Computed values

Q: What does r2SCAN meta-GGA give for Mg2IrIn (P4/mmm)?
A: The DOS at the Fermi level is 0.30 per eV per atom.

Task: estimate the r2SCAN meta-GGA result for anticotunnite magnesium germanide.
Answer: DOS at the Fermi level 0.11 per eV per atom

Q: What does r2SCAN meta-GGA give for LaAu4Zn2Al (R-3m, No. 166)?
A: The DOS at the Fermi level is 0.32 per eV per atom.

Q: What does r2SCAN+rVV10 give for K8CaSe6 (I-42m, No. 121)?
A: The DOS at the Fermi level is 0.28 per eV per atom.

Task: estimate the r2SCAN meta-GGA result for Ca2LaMg5 (I4/mmm, No. 139).
Answer: DOS at the Fermi level 0.58 per eV per atom

Task: estimate the r2SCAN meta-GGA result for TmPdAs (Pnma).
Answer: DOS at the Fermi level 0.015 per eV per atom

Task: estimate the r2SCAN meta-GGA result for CeCr2IO8 (Cmmm).
Answer: DOS at the Fermi level 0.16 per eV per atom

Task: estimate the r2SCAN meta-GGA result for YMg2Ni9 (R-3m, No. 166).
Answer: DOS at the Fermi level 0.66 per eV per atom

Q: What does r2SCAN+rVV10 give for Ba6As2I3Cl (C2/m, No. 12)?
A: The DOS at the Fermi level is 0.39 per eV per atom.

Q: What does r2SCAN meta-GGA give for Ti4Ni2Al5 (P2/m, No. 10)?
A: The DOS at the Fermi level is 0.51 per eV per atom.

Task: estimate the r2SCAN meta-GGA result for Ti6CuZn5 (Cmmm, No. 65).
Answer: DOS at the Fermi level 0.29 per eV per atom

Q: What does r2SCAN+U+rVV10 give for MnTeF2 (R-3m, No. 166)?
A: The DOS at the Fermi level is 0.30 per eV per atom.

Task: estimate the r2SCAN meta-GGA result for Ta4CuSi (I422, No. 97).
Answer: DOS at the Fermi level 0.53 per eV per atom

Q: What does r2SCAN meta-GGA give for V2Ni3Ru (Cmmm, No. 65)?
A: The DOS at the Fermi level is 0.90 per eV per atom.

Q: What does r2SCAN meta-GGA give for Zr4Nb2Al3C3 (C2/c)?
A: The DOS at the Fermi level is 0.35 per eV per atom.

Q: What does r2SCAN meta-GGA give for Nb3B3C (Cmcm, No. 63)?
A: The DOS at the Fermi level is 0.22 per eV per atom.

Q: What does r2SCAN meta-GGA give for Y2Ni3Al9 (Cmcm, No. 63)?
A: The DOS at the Fermi level is 0.48 per eV per atom.

Task: estimate the r2SCAN meta-GGA result for La2MgIr2 (C2/c, No. 15).
Answer: DOS at the Fermi level 0.39 per eV per atom

Task: estimate the r2SCAN meta-GGA result for Zr2Ni3Al5 (Cmc2_1, No. 36).
Answer: DOS at the Fermi level 0.40 per eV per atom

Task: estimate the r2SCAN+rVV10 result for NiCo5Te12 (C2/m, No. 12).
Answer: DOS at the Fermi level 0.40 per eV per atom

Task: estimate the r2SCAN meta-GGA result for LaCrAl4 (Pmma, No. 51).
Answer: DOS at the Fermi level 0.28 per eV per atom

Q: What does r2SCAN meta-GGA give for Pd6AlSn (P4/mmm, No. 123)?
A: The DOS at the Fermi level is 0.65 per eV per atom.

Q: What does r2SCAN meta-GGA give for Ir2Pd3 (R-3m, No. 166)?
A: The DOS at the Fermi level is 1.26 per eV per atom.

Task: estimate the r2SCAN meta-GGA result for Zr2TiAgO (P4/mmm, No. 123).
Answer: DOS at the Fermi level 0.60 per eV per atom